orthorhombic CaZnGe [Cmcm, No. 63]
functional: PBEsol
unit cell volume: 251.5 Å³
number of atoms in the cell: 12
volume per atom: 20.96 Å³